{"formula": "MoPd4Cu", "sg": "Pmmm", "xc": "DFT-r2SCAN", "bulk modulus B [GPa]": 203}
{"formula": "Ta₃GaC₂", "sg": "P6₃/mmc, No. 194", "xc": "DFT-r2SCAN", "bulk modulus B [GPa]": 244}
{"formula": "Mg₂Si₃O₈", "sg": "C2/m, No. 12", "xc": "SevenNet-l3i5 (machine-learned potential)", "bulk modulus B [GPa]": 170}
{"formula": "V5Ga3O", "sg": "P63/mcm", "xc": "DFT-r2SCAN", "bulk modulus B [GPa]": 116}
{"formula": "Sr₂Ru₂Ge₂C", "sg": "C2/m, No. 12", "xc": "DFT-r2SCAN", "bulk modulus B [GPa]": 65}
{"formula": "Sc₃Zr₂N₄", "sg": "R3̄m, No. 166", "xc": "DFT-r2SCAN", "bulk modulus B [GPa]": 170}
{"formula": "C18H30O24Zn3", "sg": "C2", "xc": "r²SCAN+rVV10", "bulk modulus B [GPa]": 40}
{"formula": "ordered Ga₁.₅Al₀.₅PBi", "sg": "R3m, No. 160", "xc": "DFT-PBEsol", "bulk modulus B [GPa]": 55}
{"formula": "RuSiSe", "sg": "Pmn2₁, No. 31", "xc": "r²SCAN+rVV10", "bulk modulus B [GPa]": 156}
{"formula": "CaLaNi₂Si₄", "sg": "Amm2, No. 38", "xc": "DFT-r2SCAN", "bulk modulus B [GPa]": 107}
{"formula": "BaGe₂P₂", "sg": "P4₂mc, No. 105", "xc": "DFT-r2SCAN", "bulk modulus B [GPa]": 54}
{"formula": "Sr₁₆Ni₁₅OsO₄₈", "sg": "Cm, No. 8", "xc": "r²SCAN+U", "bulk modulus B [GPa]": 92}
{"formula": "ordered Cs₀.₂₅Rb₀.₂₅K₀.₅NaSe", "sg": "I4mm, No. 107", "xc": "DFT-PBEsol", "bulk modulus B [GPa]": 21}
{"formula": "Mn2STe", "sg": "Pmc21", "xc": "MACE-MPA-0 (machine-learned potential)", "bulk modulus B [GPa]": 37}
{"formula": "Ca₂Ir₅B₄", "sg": "Fmmm, No. 69", "xc": "DFT-r2SCAN", "bulk modulus B [GPa]": 203}
{"formula": "Nd₂TeO₆", "sg": "P2₁2₁2₁, No. 19", "xc": "DFT-r2SCAN", "bulk modulus B [GPa]": 129}
{"formula": "AlSi₂Te₆", "sg": "C2/c, No. 15", "xc": "r²SCAN+rVV10", "bulk modulus B [GPa]": 17}
{"formula": "CuBiTe", "sg": "Pmn21", "xc": "SevenNet-0 (machine-learned potential)", "remark": "doubtful: it relaxed to a cell whose proportions differ from the given one's by over 8%", "bulk modulus B [GPa]": 47}
{"formula": "Sc2PtAl", "sg": "P4/mmm", "xc": "DFT-r2SCAN", "bulk modulus B [GPa]": 109}
{"formula": "CaAu2Sn3", "sg": "C2/m", "xc": "DFT-r2SCAN", "bulk modulus B [GPa]": 60}
{"formula": "Pd₃S", "sg": "Cmcm, No. 63", "xc": "DFT-r2SCAN", "bulk modulus B [GPa]": 126}
{"formula": "MgTiPd₂Bi₂", "sg": "I4̄2d, No. 122", "xc": "DFT-r2SCAN", "bulk modulus B [GPa]": 96}
{"formula": "CuAuMg6Zn4", "sg": "Imm2", "xc": "DFT-PBEsol", "bulk modulus B [GPa]": 52}
{"formula": "WRe₅Ga₆Si₆", "sg": "Cmm2, No. 35", "xc": "DFT-r2SCAN", "bulk modulus B [GPa]": 217}